Computed values

[r2SCAN+rVV10] monoclinic CdHg2Te3 [Cc, No. 9]: modulus of elasticity in shear = 13.3 GPa, modulus of elasticity = 36.1 GPa, Poisson's ratio σ = 0.36, volumetric mass density = 7.15 g/cm^3, bulk modulus = 42.9 GPa, universal anisotropy index (5G_V/GR + KV/KR − 6) = 1.2
[r2SCAN] monoclinic Sn2Ag3Ba [C2/m, No. 12]: plasma frequency = 3.60 eV, root-mean-square Fermi velocity = 5.02 ×10⁵ m/s, ρ·λ = 20.8 ×10⁻¹⁶ Ω m², lowest Drude plasma frequency = 2.45 eV, ħω_p (max) = 4.87 eV, ρ0λ along the best axis = 12.2 ×10⁻¹⁶ Ω m²
[r2SCAN+rVV10 with HSE06 band edges] rhombohedral ScSbSe3 [R3m, No. 160], selenium self-interstitial, at the chemical potential limit most favorable to the defect (remark: further charges may be stable): formation energy (EF = Eg/2) = 1.18 eV
[r2SCAN] hexagonal InZr4MgC2 [P-6m2, No. 187]: elastic tensor component C11 = 241 GPa, elastic tensor component C12 = 63.0 GPa, elastic tensor component C13 = 43.7 GPa, elastic tensor component C33 = 190 GPa, elastic tensor component C44 = -0.6 GPa